MnPd8Te2 (C2/m) | r²SCAN | resistivity times mean free path along worst axis: 31.6 ×10⁻¹⁶ Ω m²
Ge<sub>2</sub>ON<sub>2</sub> (Cmc2<sub>1</sub>), Ni at the Ge position | r2SCAN with HSE06 band edges | transition level above valence band (+1/0): 0.82 eV | transition level below conduction band (+1/0): 3.61 eV | transition level above valence band (0/-1): 1.66 eV | transition level below conduction band (0/-1): 2.78 eV | transition level above valence band (-1/-2): 3.60 eV | transition level below conduction band (-1/-2): 0.83 eV
ZrSnO4 (I-4m2) | r²SCAN | energy above hull: 86 meV/atom | cohesive energy: 6.11 eV/atom | density: 5.39 g/cm³ | formation energy with spin-orbit coupling: -2.716 eV/atom
InSnO<sub>3</sub> (P-31m) | PBEsol (remark: doubtful) | mean electronic relative permittivity: 4.790 | long-wavelength refractive index (mean over directions): 2.189
wurtzite aluminum nitride, Y–Be defect pair (Y<sub>Al</sub>–Be<sub>Al</sub>) | HSE06 (remark: the host may rearrange around Be_Al–Y_Al(+1)) | binding energy (positive if they attract) (Be_Al(0) + Y_Al(+1) → Be_Al–Y_Al(+1)): 0.49 eV
Ta<sub>2</sub>NiSe<sub>7</sub> (C2/m) | r2SCAN + spin-orbit coupling (remark: The undoped crystal's own electrons and holes change the coefficient by 10 μV/K or more up to 10²⁰ per cm³ at 300 K, up to 10²¹ at 600 K and up to 10²¹ at 900 K, and the second set's often at heavier doping and lower temperature too. Those values, of which some even have their sign reversed, hang on the overlap, and on giving electrons and holes the same relaxation time. r2SCAN can close a real gap. HSE06 gives these bands no gap) | undoped Seebeck coefficient (best conducting, 300 K): -21 μV/K | undoped Seebeck coefficient (best conducting, 600 K): -22 μV/K | undoped Seebeck coefficient (best conducting, 900 K): -22 μV/K | undoped Seebeck coefficient (second, 300 K): 25 μV/K | undoped Seebeck coefficient (second, 600 K): 60 μV/K | undoped Seebeck coefficient (second, 900 K): 86 μV/K
MnPtI6 (P-31m) | HSE06 | sizes of the largest moments within atomic spheres (Mn): 4.58 μB
InGeTe (R-3m) | r2SCAN+rVV10 | formation energy: -0.25 eV per atom